DFT results

RbAuUSe2S (C2/m); r2SCAN+rVV10; CBM effective mass 16.00 mₑ
a-Al2O3 with a Tl3Ir overlayer; r2SCAN with HSE06 band edges (remark: a learned potential made the glass; doubtful); E_F − E_v at the interface 4.654 eV
Nb3Au (Pm-3n); r2SCAN; net spin moment 0.17 μ_B/atom
Sb2InSn (Cmmm); RPA@r2SCAN (remark: doubtful: it includes the strain energy of another functional's geometry); ΔH_f 0.00 eV per atom
Ac3FeO6 (Cmc21); r2SCAN+U; energy above the hull (EAH) 21 meV per atom; crystal density 7.91 g/cm^3; formation energy per atom including spin-orbit coupling -3.245 eV per atom
AgBSSe (I212121); SG4 (remark: doubtful); harmonic average of the effective mass of holes over crystal directions 0.940 mₑ
Sc7W3O20 (P21212); r2SCAN+U (remark: the magnetic order is undecided); max. atomic moment 0.45 μ_B
MnGe2 (I4/mcm); r2SCAN; average Bader volume per Mn atom 11.4 Å3; average Bader volume per Ge atom 17.1 Å3